r²SCAN run on Ti8PtSn2 in C2/m finished: N(E_F) = 0.88 per eV per atom
r²SCAN run on Zr6CuSb2 in P-62m finished: plasma frequency = 2.82 eV, square root of the mean-square Fermi velocity = 2.92 ×10⁵ m/s, product of electrical resistivity ρ and carrier mean free path λ = 18.7 ×10⁻¹⁶ Ω m², smallest principal plasma frequency = 1.75 eV, max. plasma freq. = 4.21 eV, best-axis ρλ = 8.50 ×10⁻¹⁶ Ω m²
r2SCAN+SOC run on BaCoZnP in P4/nmm finished: magnetocrystalline anisotropy K = -0.16 MJ/m³, magnetocrystalline energy = -0.085 meV per magnetic atom, spin magnetization = 0.07 T
r2SCAN+rVV10 run on Zn3Ga2Te6 in C2 finished: minimum Ga–Te interatomic distance = 2.60 Å, minimum Zn–Te interatomic distance = 2.60 Å
r²SCAN run on SrHg3 in P6_3/mmc finished: electron-phonon coupling strength = 0.98, percentage of the electron-phonon coupling constant λ from the three lowest branches = 39 %, superconducting T_c = 2.5 K, anisotropic superconducting transition temperature = 2.6 K, McMillan T_c = 2.7 K, Allen–Dynes T_c = 2.8 K
PET-OMat-S (machine-learned potential) run on rock-salt ZnO, -1.5% uniaxial deformation along [111] finished: strain-induced change in total energy = 1.491 meV/atom, tension-positive uniaxial stress = -3.048 GPa
r²SCAN run on Ba2Cu2US5 in C2/m finished: minimum Cu–S interatomic distance = 2.30 Å, minimum U–S interatomic distance = 2.68 Å, minimum Ba–S interatomic distance = 3.08 Å
r2SCAN+rVV10 run on CsK2Np3S8 in Pc finished: average electron effective mass = 5.80 m₀